## Ba2Te2Se5 (Imma, No. 74)
HSE06 results
computed Eg: 0.00 eV